crystal  space group  theory  remark  result  observed
rhombohedral RbErSeS  R3m  r2SCAN+rVV10  4f levels left out  energy above hull 6 meV/atom; density 5.43 g/cm³  -
monoclinic zirconium tetrafluoride  -  DFT (r2SCAN)  -  energy above hull 6 meV/atom; cohesive energy 5.88 eV/atom; density 4.53 g/cm³  cohesive energy = 5.85 eV per atom (heats of formation), density = 4.5 g/cm³